Computed values

Li₆AsO₅Cl [F-43m] was studied in rSCAN, where its unit cell volume equals 596.2 Å³ and its number of atoms in the cell equals 52.

HgRhMn₂ [I4/mmm] was studied in DFT (r2SCAN), where its unit cell volume (8 atoms) equals 126.2 Å³.

CaKI₂Br [P1] was studied in DFT (r2SCAN), where its unit cell volume equals 423.1 Å³ and its number of atoms in the cell equals 10.

AlGa₃AsSb₃ [Pmm2] was studied in TPSS, where its unit cell volume equals 222.5 Å³ and its number of formula units Z equals 1.

Rh7Bi4S4 [C2/m] was studied in DFT (r2SCAN), where its unit cell volume (30 atoms) equals 577.2 Å³.

Sn₃Ca [Pm-3m] was studied in DFT (r2SCAN), where its unit cell volume (4 atoms) equals 106.4 Å³ and its volume per atom equals 26.61 Å³.

AlCdAgTe₃ [Cc] was studied in r2SCANh, where its unit cell volume equals 770.9 Å³ and its number of formula units Z equals 4.

NdIn4Te5 [R-3m] was studied in r2SCAN+rVV10, where its unit cell volume (hexagonal axes, Z = 3) equals 961.2 Å³.

Within DFT (r2SCAN), M'-TaLuO₄ is found to have a unit cell volume (12 atoms) of 143.5 Å³.

Within r2SCAN+rVV10, ordered AlSb₀.₇₅As₀.₂₅ [I-42m] is found to have a unit cell volume of 439.0 Å³ and a number of atoms in the cell of 16.

LuZn2SbO6 [R3] was studied in optB88-vdW, where its unit cell volume (hexagonal axes, Z = 3) equals 363.6 Å³.

NaSi₁₇ type-II silicon clathrate was studied in DFT (r2SCAN), where its unit cell volume equals 3152 Å³, its number of atoms in the cell equals 144 and its volume per atom equals 21.89 Å³.

MoRhPt2 [I-4m2] was studied in DFT (r2SCAN), where its unit cell volume (8 atoms) equals 118.4 Å³.

Li₂SiTe₃ [Cmc2₁] was studied in r2SCAN+rVV10, where its unit cell volume equals 704.4 Å³, its number of atoms in the cell equals 24 and its volume per atom equals 29.35 Å³.

SrGeSe₂ [Pmc2₁] was studied in hybrid DFT (HSE06), where its unit cell volume (Z = 2) equals 209.8 Å³.

NiMoCoAl [Pmmm] was studied in SevenNet-0 (machine-learned potential), where its unit cell volume (4 atoms) equals 51.11 Å³ and its volume per atom equals 12.78 Å³.

RhRu₅ [P-3m1] was studied in SevenNet-l3i5 (machine-learned potential), where its unit cell volume equals 167.7 Å³ and its number of formula units Z equals 2.

Within DFT-PBE, Pb3Ge13 [P3m1] is found to have a unit cell volume of 436.4 Å³ and a number of atoms in the cell of 16.

ordered W₀.₂₅Mo₀.₇₅N [P-6m2] was studied in PET-MAD-S 1.6 (machine-learned potential), where its unit cell volume equals 80.76 Å³, its number of atoms in the cell equals 8 and its volume per atom equals 10.10 Å³.

Within DFT (r2SCAN), CdHg2Zn2Se5 [Imm2] is found to have a unit cell volume of 530.4 Å³ and a number of formula units Z of 2.

Within DFT (r2SCAN), ScSrO [P4/nmm] is found to have a unit cell volume of 503.8 Å³ and a number of atoms in the cell of 18.

Within DFT (r2SCAN), CrThB₄ [Pbam] is found to have a unit cell volume of 258.0 Å³, a number of formula units Z of 4 and a volume per atom of 10.75 Å³.

AgBa₂TlTe₃ [Cmce] was studied in r2SCAN+rVV10, where its unit cell volume (56 atoms) equals 2092 Å³.

Pd₄Ba₅As₄ [Immm] was studied in DFT-PBEsol, where its unit cell volume (Z = 2) equals 696.8 Å³.